Computed values

1. Cs3Rb2IrO6 in C2/m: r²SCAN Curie temperature 56 K, mean field temperature 79 K, Curie Weiss temperature 79 K, magnon bandwidth 42 meV
2. YMg8Zn4 in #139: r²SCAN nearest neighbours (Zn–Zn) 2.74 Å, nearest neighbours (Mg–Zn) 2.80 Å, nearest neighbours (Y–Mg) 3.35 Å
3. SrRhPdSnSb in #129: r²SCAN mean interband ε2 from 800 to 2500 nm 24
4. Fm-3m Cu(100) on Pbca PdSe2(001): r2SCAN+rVV10 (remark: this method failed a lab check: work of separation) work of separation 1.49 J/m²
5. AgZn2InTe4 in I-42m, Zn on Ag's site: HSE transition level above valence band (+1/0) 1.52 eV, transition level below conduction band (+1/0) 0.01 eV
6. Nb3Ni2Si3Ge in #8: LDA (remark: doubtful: it includes the strain energy of another functional's geometry) energy of formation -0.55 eV per atom
7. NaGeVSe3 in P21/m: r2SCAN+rVV10 hole mass within layers 0.72 m_e, hole density of states mass 0.84 m_e, effective density of valence states at 300 K 1.9e+19 per cm³, distance to the next valence band of its spin 0.43 eV, distance to the valence top of the other spin 0.08 eV
8. L11 NiCu: r²SCAN mean energy of a set of vacancies 1.48 eV
9. Zr5Rh4Pd in #123: r²SCAN plasma frequency 5.62 eV, rms Fermi velocity 5.12 ×10⁵ m/s, resistivity times mean free path 8.26 ×10⁻¹⁶ Ω m², lowest plasma frequency 3.79 eV, highest plasma frequency 6.34 eV, resistivity times mean free path along best axis 6.57 ×10⁻¹⁶ Ω m²
10. BiNbO4 in #15, hole carriers: HSE06 + spin-orbit coupling Seebeck coefficient at 300 K (doping 1e+18 per cm³) 582 μV/K, Seebeck coefficient at 300 K (doping 1e+19 per cm³) 386 μV/K, Seebeck coefficient at 300 K (doping 1e+20 per cm³) 205 μV/K, Seebeck coefficient at 300 K (doping 1e+21 per cm³) 65 μV/K
11. LiYAuAl in F-43m: GGA-PBEsol (remark: without LO-TO splitting) top optical phonon 341 cm⁻¹
12. BiTeSe in C2/m, at 300 K: r2SCAN+rVV10 frequency below which heat is carried (50%) 25 cm-1, frequency below which heat is carried (90%) 61 cm-1
13. CsEuSiS4 in #19, at 300 K: r2SCAN+rVV10 median speed (heat carriers along the best direction) 1.3 km/s, median lifetime (heat carriers along the best direction) 10 ps
14. Cs2Sn(IO3)6 in #148: r²SCAN energy above hull 0.0 meV/atom, cohesive energy 3.08 eV/atom, density 5.05 g/cm³, formation energy with spin-orbit coupling -0.719 eV/atom
15. Mn5Si3-type Y5Si3: r²SCAN reflectance (450 nm) 47 %, reflectance (550 nm) 44 %, reflectance (633 nm) 47 %, reflectance (650 nm) 48 %
16. Na2YInBr6 in R3: r2SCAN+rVV10 electrons per atom (filled shells, Y 4d) 1.6, electrons per atom (filled shells, In 5s) 1.9, band centre from the valence band top (filled shells, In 5s) -2.16 eV, electrons per atom (filled shells, In 5p) 0.8, electrons per atom (filled shells, Br 4p) 5.5, band centre from the valence band top (filled shells, Br 4p) -2.31 eV
17. YCu2Si2 in #139: r²SCAN interband ε2 (3 eV) 15, interband ε2 (5 eV) 9.2
18. triclinic CeP5O14: r2SCAN+U energy above hull 7 meV/atom, density 3.13 g/cm³ [measured: CeP5O14 (P21/c): density 3.5 g/cm³]
19. Rb2PbPuS4 in #10: r2SCAN+rVV10 energy above hull 0.0 meV/atom, cohesive energy 4.05 eV/atom, density 5.43 g/cm³, formation energy with spin-orbit coupling -1.430 eV/atom
20. VSn3Se8 in P-3m1: rev-vdW-DF2 volume 24.7 Å³ per atom
21. MgNiMn3O8 in #166: r2SCAN+U volume 10.8 Å³ per atom
22. SrCl2 (110)/ScAlN2 (110) [wurtzite (10-10)] junction: r2SCAN+rVV10 with HSE06 band edges valence offset (film less substrate) -2.02 eV, conduction offset (film less substrate) 0.415 eV
23. Ti2PtAl3 in #156: EAM (force field) (remark: doubtful: it relaxed to a cell whose proportions differ from the given one's by over 8%) bulk modulus 98 GPa
24. BaSr2Hf2O7 in #139, hole carriers: HSE06 + spin-orbit coupling Seebeck coefficient at 900 K (doping 1e+18 per cm³) 810 μV/K, Seebeck coefficient at 900 K (doping 1e+19 per cm³) 611 μV/K, Seebeck coefficient at 900 K (doping 1e+20 per cm³) 414 μV/K, Seebeck coefficient at 900 K (doping 1e+21 per cm³) 229 μV/K